We ran r²SCAN on HfNbSi2 [Pmc21] and found that its mean Bader charge (Hf) is 1.42 e, its mean Bader charge (Nb) is 0.86 e and its mean Bader charge (Si) is -1.14 e.
We ran r2SCAN+rVV10 on ZnGa3Sb4 [I-42m] and found that its mean Bader charge (Zn) is 0.27 e, its mean Bader charge (Ga) is 0.33 e and its mean Bader charge (Sb) is -0.32 e.
We ran r²SCAN on SrMnZrN3 [P21/m] and found that its mean Bader charge (Sr) is 1.49 e, its mean Bader charge (Mn) is 1.26 e, its mean Bader charge (Zr) is 2.30 e and its mean Bader charge (N) is -1.68 e.
When Sr2CaAg3Bi4 [P-4m2] is calculated with r2SCAN+rVV10, the mean Bader charge (Sr) is 1.45 e, the mean Bader charge (Ca) is 1.34 e, the mean Bader charge (Ag) is -0.37 e and the mean Bader charge (Bi) is -0.78 e.
We ran r²SCAN on Ba4Re6O19 [I23] and found that its mean Bader charge (Ba) is 1.63 e, its mean Bader charge (Re) is 2.49 e and its mean Bader charge (O) is -1.13 e.
We ran r²SCAN on Rb3Na2RhF9 [P-3m1] and found that its mean Bader charge (Rb) is 0.90 e, its mean Bader charge (Na) is 0.90 e, its mean Bader charge (Rh) is 2.01 e and its mean Bader charge (F) is -0.72 e.
When NH4LiPO3F [P21/c] is calculated with r2SCAN+rVV10, the mean Bader charge (Li) is 0.90 e, the mean Bader charge (P) is 3.88 e, the mean Bader charge (O) is -1.58 e, the mean Bader charge (N) is -1.20 e, the mean Bader charge (H) is 0.51 e and the mean Bader charge (F) is -0.85 e.
We ran r²SCAN on Cu2SiO3 [Imm2] and found that its mean Bader charge (Cu) is 0.65 e, its mean Bader charge (Si) is 3.31 e and its mean Bader charge (O) is -1.54 e.
We ran r2SCAN+rVV10 on Au2P2Se6 [C2/m] and found that its mean Bader charge (Au) is 0.15 e, its mean Bader charge (P) is 0.41 e and its mean Bader charge (Se) is -0.19 e.
When K2TbYSe4 [P2/m] is calculated with r2SCAN+rVV10, the mean Bader charge (K) is 0.80 e, the mean Bader charge (Tb) is 1.89 e, the mean Bader charge (Y) is 1.98 e and the mean Bader charge (Se) is -1.37 e.
When Nb6VPt [Pm-3] is calculated with r²SCAN, the mean Bader charge (Nb) is 0.35 e, the mean Bader charge (V) is 0.07 e and the mean Bader charge (Pt) is -2.17 e.
We ran r²SCAN on Mg13Au2 [P-1] and found that its mean Bader charge (Mg) is 0.70 e and its mean Bader charge (Au) is -4.55 e.
We ran r²SCAN on HfZrV4 [F222] and found that its mean Bader charge (Hf) is 0.88 e, its mean Bader charge (Zr) is 1.03 e and its mean Bader charge (V) is -0.48 e.
When Ti2MnRu [Fm-3m] is calculated with r²SCAN, the mean Bader charge (Ti) is 1.29 e, the mean Bader charge (Mn) is -0.68 e and the mean Bader charge (Ru) is -1.90 e.
We ran r²SCAN on La2CoRh3As4 [P-4m2] and found that its mean Bader charge (La) is 1.58 e, its mean Bader charge (Co) is 0.14 e, its mean Bader charge (Rh) is -0.55 e and its mean Bader charge (As) is -0.41 e.
We ran r²SCAN on CuIn3 [P21/m] and found that its mean Bader charge (Cu) is -0.40 e and its mean Bader charge (In) is 0.13 e.
When Co2TaAl [P4/mmm] is calculated with r²SCAN, the mean Bader charge (Co) is -1.29 e, the mean Bader charge (Ta) is 1.03 e and the mean Bader charge (Al) is 1.56 e.
When AgAuTe [F-43m] is calculated with r²SCAN, the mean Bader charge (Ag) is 0.31 e, the mean Bader charge (Au) is -0.28 e and the mean Bader charge (Te) is -0.02 e.
When HfPdZn [P4/mmm] is calculated with r²SCAN, the mean Bader charge (Hf) is 1.43 e, the mean Bader charge (Pd) is -1.12 e and the mean Bader charge (Zn) is -0.31 e.
When Na2PbCeSe4 [P2/m] is calculated with r2SCAN+rVV10, the mean Bader charge (Na) is 0.86 e, the mean Bader charge (Pb) is 0.95 e, the mean Bader charge (Ce) is 1.85 e and the mean Bader charge (Se) is -1.13 e.
We ran r²SCAN on ordered ZrAs0.75P0.25 [P-3m1] and found that its mean Bader charge (Zr) is 1.67 e, its mean Bader charge (As) is -1.59 e and its mean Bader charge (P) is -1.89 e.
When Zr2FeRh [P4/mmm] is calculated with r²SCAN, the mean Bader charge (Zr) is 1.39 e, the mean Bader charge (Fe) is -1.22 e and the mean Bader charge (Rh) is -1.57 e.
We ran r²SCAN on Fe2Co [P-3m1] and found that its mean Bader charge (Fe) is 0.13 e and its mean Bader charge (Co) is -0.26 e.
We ran r²SCAN on TiN [P63/mmc] and found that its mean Bader charge (Ti) is 1.81 e and its mean Bader charge (N) is -1.81 e.